Computed values

crystal  symmetry  system  method  remark  mean outward shift of the defect site's first shell of neighbours [Å]  largest shift of a host atom [Å]
Zn3Hg3S4Se2  Cm, monoclinic  neutral Hg-on-Se antisite (next to 1 Hg and 3 Zn), 36-atom cell  DFT-PBEsol  -  0.068  1.229
rhombohedral double perovskite TaBiBa2O6  -  neutral Ta-on-Bi antisite, 40-atom cell  DFT-r2SCAN  -  -0.185  0.316
Pd9Hf2La  P4/mmm, tetragonal  neutral Hf-on-Pd antisite (site 3 of 4), 24-atom cell  DFT-r2SCAN  -  0.022  0.054
Pd9TaMg2  P4/mmm, tetragonal  neutral Pd-site vacancy (site 2 of 4), 24-atom cell  DFT-r2SCAN  -  -0.030  0.114
Nb5Ti5Si6  Cm, monoclinic  neutral Nb-site vacancy (next to 6 Nb, 5 Si and 4 Ti), 48-atom cell  DFT-r2SCAN  -  -0.006  0.152
Ta5Ti2  I4/mmm, tetragonal  neutral Ti-site vacancy, 35-atom cell  DFT-r2SCAN  doubtful: the cell's symmetry or starting geometry may have kept it from a lower structure  -0.101  0.392
AlGaMnO4  Cmcm, orthorhombic  neutral Ga-on-Mn antisite, 28-atom cell  DFT-r2SCAN  not the ground state  -0.073  0.081
Mo3WS2Te6  Imm2, orthorhombic  neutral Te-on-Mo antisite (next to 6 Te), 24-atom cell  r²SCAN+rVV10  -  0.342  0.732
AlCuCa  I4/mmm, tetragonal  neutral Ca-site vacancy, 30-atom cell  DFT-r2SCAN  -  -0.103  0.270
V4AuAlC2  P-6m2  neutral Au-on-Al antisite, 32-atom cell  DFT-r2SCAN  -  0.018  0.038
Ga4Co2Hf3  P3, trigonal  neutral Ga-site vacancy (9-fold site), 27-atom cell  DFT-r2SCAN  -  -0.020  0.055
NbCo2Al3  P4/mmm  neutral Al vacancy (4-fold site), 24-atom cell  DFT-r2SCAN  -  -0.015  0.051
La2IrRh3Ga4  P-4m2  neutral Ga vacancy (next to 1 Ga, 2 Ir and 2 Rh), 30-atom cell  DFT-r2SCAN  -  -0.148  0.234
Hf12Al3Sn  P4/mmm  neutral Sn-on-Al antisite (site 1 of 2), 32-atom cell  DFT-r2SCAN  -  0.027  0.042
Zn3AuCa  C2/c, monoclinic  neutral Ca-site vacancy, 30-atom cell  DFT-r2SCAN  -  -0.330  1.573
Al3GaP2As2  P3m1, trigonal  neutral Al-site vacancy (next to 1 As and 3 P), 32-atom cell  DFT-r2SCAN  -  0.038  0.294
PdBi2  Fm-3m, cubic  neutral Bi-site vacancy, 24-atom cell  DFT-r2SCAN  -  0.082  0.129
VTi10Sb5  C2, monoclinic  neutral Ti-site vacancy (15-fold site), 32-atom cell  DFT-r2SCAN  -  0.017  0.110
Ni4Zr3Sb2As2  Fmm2, orthorhombic  neutral Sb-site vacancy, 33-atom cell  DFT-r2SCAN  -  0.243  0.455
Bi3Sc2SbTe9  P1, triclinic  neutral Bi-site vacancy (site 3 of 3), 30-atom cell  r²SCAN+D3(BJ)  -  -0.051  0.206
Sc4Au2AgGa  R-3m  neutral Ag vacancy, 32-atom cell  DFT-r2SCAN  -  -0.057  0.060
Co2FeCr  I-4m2, tetragonal  neutral Cr-on-Fe antisite, 32-atom cell  DFT-PBEsol  doubtful  0.006  0.039